DFT results

* Al6Te7 [#11]: PBE volume of the conventional unit cell 704.8 Å³, number of formula units Z 2
* SnGeSb2Te5 [#8]: MACE-MPA-0 (machine-learned potential) unit cell volume (Z = 2) 606.7 Å³